YAuSe₂ (Pc) by r²SCAN with spin–orbit coupling -> spin splitting ΔE_VB 64 meV, conduction-band spin splitting 74 meV